Calculations on the point defect N_Ga in Ca3Ga2N4 in C2/c, #15 (in the growth regime where the defect forms most readily) with r2SCAN with HSE06 band edges yield a formation energy with Fermi level in mid gap of 5.00 eV.
Calculations on the point defect V_Si in BeZnSi2P4 in I-4, #82 (Wyckoff position 2b at (0, 0, 0.5), most favourable chemical potential limit for the defect) with r2SCAN with HSE06 band edges (remark: further charges may be stable) yield a formation energy with Fermi level in mid gap of 2.48 eV.
With r2SCAN with HSE06 band edges, we obtain for the point defect O_i in monoclinic zirconia (in the growth regime where the defect forms most readily) a formation energy with Fermi level in mid gap of 2.17 eV.
With r2SCAN with HSE06 band edges, we obtain for the point defect V_Hf in cotunnite hafnium oxide (in the growth regime where the defect forms most readily) a formation energy with Fermi level in mid gap of 2.50 eV.
Calculations on the point defect Mg_Al in ordered AgIn0.5Al0.5Te2 in I-4, #82 (in the growth regime where the defect forms most readily) with r2SCAN+rVV10 with HSE06 band edges yield a formation energy with Fermi level in mid gap of 0.21 eV.
Calculations on the point defect F_O in valentinite (antimony trioxide) (Wyckoff position 4c at (0.25, 0.25, 0.02), growth conditions giving the defect its lowest formation energy) with r2SCAN with HSE06 band edges yield a formation energy with Fermi level in mid gap of -0.11 eV.
Calculations on the point defect Ge_As in CaGa2As2 in P6_3/mmc, #194 (in the growth regime where the defect forms most readily) with r2SCAN with HSE06 band edges yield a formation energy with Fermi level in mid gap of -0.30 eV.
With r2SCAN with HSE06 band edges, we obtain for the point defect N_S in SrCuSF in P4/nmm, #129 (in the growth regime where the defect forms most readily) a formation energy with Fermi level in mid gap of 3.63 eV.
With r2SCAN with HSE06 band edges, we obtain for Ba vacancy in BaGeTeO6 in P312 (in the growth that favours it most) a formation energy with Fermi level in mid gap of 3.34 eV.
With r2SCAN with HSE06 band edges, we obtain for F on Se's site in RhSbSe in P213 (in the growth that favours it most) (remark: further charges may be stable) a formation energy with Fermi level in mid gap of 1.27 eV.
Calculations on Fe on La's site in La2Si2O7 in P1 (site 1a at 0.06 0.53 0.48, in the growth that favours it most) with r2SCAN with HSE06 band edges (remark: further charges may be stable) yield a formation energy with Fermi level in mid gap of 1.31 eV.
Calculations on the point defect V_N in Y2ScN3 in P-3m1, #164 (defect at 2d (1/3, 2/3, 0.85), optimal synthesis conditions for its formation) with r2SCAN with HSE06 band edges (remark: further charges may be stable; Its formation energy is below zero at every Fermi level, so either the crystal takes up this defect in bulk, or a competing phase that would limit it isn't listed) yield a formation energy with Fermi level in mid gap of -1.75 eV.
With r2SCAN with HSE06 band edges, we obtain for C on N's site in Li8N2Se in I41md (in the growth that favours it most) a formation energy with Fermi level in mid gap of 2.13 eV.
With r2SCAN+rVV10 with HSE06 band edges, we obtain for the point defect Mg_La in KLaTe2 in R-3m, #166 (in the growth regime where the defect forms most readily) a formation energy with Fermi level in mid gap of 0.53 eV.
Calculations on interstitial F in BaTaF7 in Pa-3 (in the growth that favours it most) with r2SCAN with HSE06 band edges yield a formation energy with Fermi level in mid gap of 0.86 eV.
Calculations on the point defect Sn_In in InAsS3 in Pnma, #62 (in the growth regime where the defect forms most readily) with r2SCAN+rVV10 with HSE06 band edges yield a formation energy with Fermi level in mid gap of -0.31 eV.
Calculations on the point defect Se_As in BaSr2As2 in P-3m1, #164 (in the growth regime where the defect forms most readily) with r2SCAN+rVV10 with HSE06 band edges yield a formation energy with Fermi level in mid gap of 0.21 eV.
Calculations on the point defect N_Te in KAgHfTe2Se in P2_1/m, #11 (2e site, x = 0.41, y = 0.25, z = 0.63, in the growth limit that most favours the defect) with r2SCAN+rVV10 with HSE06 band edges yield a formation energy with Fermi level in mid gap of 1.48 eV.
Calculations on the point defect H_i in YScO2Se in P2_1/m, #11 (in the growth regime where the defect forms most readily) with r2SCAN with HSE06 band edges yield a formation energy with Fermi level in mid gap of 1.82 eV.
Calculations on interstitial F in Cs2LiAl3F12 in R-3m (in the growth that favours it most) with r2SCAN with HSE06 band edges yield a formation energy with Fermi level in mid gap of 0.67 eV.
Calculations on the point defect Si_Li in Rb2Li2SiO4 in P-1, #2 (Wyckoff position 2i (0.43, 0.19, 0.44), at the chemical potential limit that most favours the defect) with r2SCAN with HSE06 band edges (remark: further charges may be stable) yield a formation energy with Fermi level in mid gap of 2.04 eV.
Calculations on the point defect Sn_Sb in BiSbTe3 in R3m, #160 (in the growth regime where the defect forms most readily) with r2SCAN+rVV10 with HSE06 band edges yield a formation energy with Fermi level in mid gap of -0.08 eV.
With r2SCAN+rVV10 with HSE06 band edges, we obtain for the point defect V_K in K2LiInAs2 in Cmce, #64 (8e site, x = 0.25, y = 0.18, z = 0.25, in the growth limit that most favours the defect) a formation energy with Fermi level in mid gap of 0.27 eV.
Calculations on F on S's site in BaAgScS3 in Pnma (site 4c at 0.41 0.25 0.07, in the growth that favours it most) with r2SCAN with HSE06 band edges yield a formation energy with Fermi level in mid gap of 1.36 eV.
Calculations on the point defect Ni_Nb in Ag3NbS4 in P-43m, #215 (in the growth regime where the defect forms most readily) with r2SCAN+rVV10 with HSE06 band edges (remark: further charges may be stable) yield a formation energy with Fermi level in mid gap of 2.37 eV.
Calculations on the point defect Br_Te in PtSnTe in Pca2_1, #29 (in the growth regime where the defect forms most readily) with r2SCAN with HSE06 band edges (remark: further charges may be stable) yield a formation energy with Fermi level in mid gap of 0.72 eV.
Calculations on Ag on Y's site in YAgTe2 in P-421m (in the growth that favours it most) with r2SCAN+rVV10 with HSE06 band edges (remark: further charges may be stable) yield a formation energy with Fermi level in mid gap of 0.23 eV.
With r2SCAN with HSE06 band edges, we obtain for the point defect Dy_Y in Y(CN2)F in P2_1/m, #11 (in equilibrium with the competing phases the host would decompose into) a formation energy with Fermi level in mid gap of 0.17 eV.
With r2SCAN with HSE06 band edges, we obtain for Ba vacancy in BaBe2Si2O7 in Pmn21 (in the growth that favours it most) a formation energy with Fermi level in mid gap of 0.35 eV.
With r2SCAN with HSE06 band edges, we obtain for the point defect Pm_Ca in Ca3B2N4 in Pnnm, #58 (2a site (0, 0, 0), most favorable growth conditions for the defect) (remark: further charges may be stable) a formation energy with Fermi level in mid gap of -0.11 eV.
Calculations on the point defect S_i in ordered SrSe0.2S0.8 in C2/m, #12 (in the growth regime where the defect forms most readily) with r2SCAN+rVV10 with HSE06 band edges yield a formation energy with Fermi level in mid gap of 1.71 eV.
With r2SCAN with HSE06 band edges, we obtain for the point defect N_O in MgSeO4 (magnesium selenate) in Pnma, #62 (4c site (0.12, 0.25, 0.79), in equilibrium with the host's decomposition products) (remark: further charges may be stable) a formation energy with Fermi level in mid gap of 5.30 eV.